Calculated properties

With GGA-PBE, we obtain for trigonal Ge5Si3 (P3m1, trigonal) a unit cell volume (8 atoms) of 180.5 Å³. With GGA-PBE, we obtain for Mg3N (P6322) a conventional cell volume of 131.2 Å³ and a number of formula units Z of 2. With HISS, we obtain for Zn2HgSe3 (I212121) a unit-cell volume of 531.4 Å³ and a number of formula units Z of 4. Calculations on cubic BaZrO3 (Pm-3m) with rigid-ion Morse (force field) yield a unit cell volume (5 atoms) of 73.89 Å³. Calculations on IrAsTe (Pca21) with GGA-PBEsol yield a unit cell volume (Z = 4) of 234.7 Å³. Calculations on hexagonal SnTe (P-6m2, hexagonal) with SevenNet-l3i5 (machine-learned potential) yield a cell volume (Z = 1) of 65.66 Å³. Calculations on Ir3Ga2Al (P4/mmm) with r²SCAN yield a volume of the conventional unit cell of 82.26 Å³ and a number of formula units Z of 1. Calculations on trigonal Hg2SI2 (P3m1, trigonal) with GGA-PBE yield a cell volume V of 176.6 Å³ and a number of atoms in the cell of 5. Calculations on Nb2O5 (I4/mmm) with GGA-PBEsol yield a unit-cell volume (14 atoms) of 260.0 Å³. With DFT-LDA, we obtain for hexagonal B2NSb (P-6m2, hexagonal) a conventional cell volume of 58.05 Å³ and a number of atoms in the cell of 4. With SCAN, we obtain for rhombohedral perovskite CsGeBr3 a cell volume V (hexagonal axes, 15 atoms) of 528.1 Å³. Calculations on triclinic Mg2Cd2Zn2SeS5 (P1, triclinic) with HSE yield a unit cell volume (Z = 1) of 277.9 Å³ and a volume per atom of 23.16 Å³.